PET-OMat-S (machine-learned potential) gives Sn₃Ge₃Si₄ (Imm2) a unit cell volume of 514.7 Å³ and a number of formula units Z of 2.